First-principles data

CoSi contact to Si(111), with interfacial As
functional: r2SCAN meta-GGA
interface energy E_int: 1.48 J/m2

TaAl3 on 4H-SiC(0001)
functional: r2SCAN meta-GGA
interface energy E_int: 1.69 J/m2

Ta2Ni contact to AlGaN2(000-1)
functional: r2SCAN meta-GGA
interface energy E_int: 1.24 J/m2

LaS contact to SiGe(110)
functional: r2SCAN meta-GGA
interface energy E_int: 0.72 J/m2

CuS2 contact to ZnO(000-1)
functional: r2SCAN meta-GGA
interface energy E_int: 0.94 J/m2

Ir2Si contact to Si(111), with interfacial Sb
functional: r2SCAN meta-GGA
interface energy E_int: 0.02 J/m2

NbH2 contact to Si(110)
functional: r2SCAN meta-GGA
interface energy E_int: 0.97 J/m2

HfNi2Ga contact to CdS(000-1)
functional: r2SCAN meta-GGA
interface energy E_int: -0.65 J/m2